| Crystal | Symmetry | Theory | Result |
|---|---|---|---|
| La1 S4 V1 | P-1, No. 2 | r²SCAN+rVV10 | total magnetic moment per formula unit 0.01 μB |
| F7 Ga1 Hf1 | C2/m, No. 12 | r²SCAN | total magnetic moment 0.00 μB per formula unit |